We ran PBEsol on Zr2HgSn (P4/mmm) and found that its unit cell volume (4 atoms) is 84.05 Å³.